Calculated properties

Task: estimate the r²SCAN+SOC result for conduction-band electrons in C14H16N14Zn (#12).
Answer: Seebeck coefficient at 300 K (doping 1e+18 per cm³) -596 μV/K, Seebeck coefficient at 300 K (doping 1e+19 per cm³) -398 μV/K, Seebeck coefficient at 300 K (doping 1e+20 per cm³) -207 μV/K and Seebeck coefficient at 300 K (doping 1e+21 per cm³) -51 μV/K

Task: estimate the r²SCAN+SOC result for conduction-band electrons in Al7BN8 (#8).
Answer: Seebeck coefficient at 300 K (doping 1e+18 per cm³) -396 μV/K, Seebeck coefficient at 300 K (doping 1e+19 per cm³) -206 μV/K and Seebeck coefficient at 300 K (doping 1e+20 per cm³) -68 μV/K

Task: estimate the GW (G0W0 from r²SCAN) result for Bi2Ge2S5 (#164).
Answer: calculated band gap 1.01 eV

Q: What does r2SCAN give for lithium zinc germanate (#7) (300 K)?
A: The lattice thermal conductivity is 14 W/(m K), the isotopically pure lattice thermal conductivity is 14 W/(m K), the lattice thermal conductivity in 100 nm grains is 6.7 W/(m K), the lattice thermal diffusivity is 4.9 mm²/s, the isochoric heat capacity is 2.79 MJ/(m³ K) and the heat capacity weighted anharmonic linewidth percent of frequency is 1.1.

Q: What does r2SCAN give for Ca2MnN3 (#2) (600 K)?
A: The lattice thermal conductivity (a) is 1.6 W/(m K), the lattice thermal conductivity (b) is 2.5 W/(m K) and the lattice thermal conductivity (c) is 2.6 W/(m K).

Task: estimate the r2SCAN result for L1₂-ordered Pd3Ag (remark: metallic, and in good metals electrons carry most of the heat).
Answer: electronic thermal conductivity by Wiedemann Franz at 300 K 130 W/(m K), bulk over shear modulus 3.24, longitudinal sound speed 4.41 km/s, transverse sound speed 2.06 km/s, mean sound speed 2.32 km/s, Debye temperature 277 K and minimum lattice thermal conductivity 0.76 W/(m K)

Q: What does r²SCAN+rVV10 give for WAsO4 (P1)?
A: The volume is 15.2 Å³ per atom.

Task: estimate the r2SCAN result for Zr3FeRh2 (#123).
Answer: elastic constant (C11) 211 GPa, elastic constant (C12) 139 GPa, elastic constant (C13) 112 GPa, elastic constant (C33) 229 GPa, elastic constant (C44) 40.1 GPa and elastic constant (C66) 46.6 GPa

Q: What does r2SCAN give for Y2NiIn (#123)?
A: The elastic constant (C11) is 124 GPa, the elastic constant (C12) is 38.3 GPa, the elastic constant (C13) is 57.7 GPa, the elastic constant (C33) is 102 GPa, the elastic constant (C44) is 36.3 GPa and the elastic constant (C66) is 32.9 GPa.

Q: What does r²SCAN+rVV10 give for amorphous silicon zirconium boron oxynitride (Zr/(Si+Zr+B) = 0.24, B/(Si+Zr+B) = 0.07, N/(N+O) = 0.3) (remark: a learned potential made the glass)?
A: The longitudinal speed of sound is 6.37 km/s and the transverse speed of sound is 3.55 km/s.

Task: estimate the r2SCAN result for ordered Mo3Ge0.75Si0.25 (#47).
Answer: bulk modulus 256 GPa

Task: estimate the r2SCAN result for Lu2GeO5 (#15).
Answer: shear modulus 54.8 GPa, Young's modulus 136 GPa, Poisson ratio 0.24, density 7.73 g/cm³, hydrostatic bulk modulus 77.5 GPa and universal anisotropy index 1.3